Simulation summary

Within PET-OMat-S (machine-learned potential), ScTaSn₂ (Pmn2₁, no. 31) is found to have a B_0 of 96 GPa.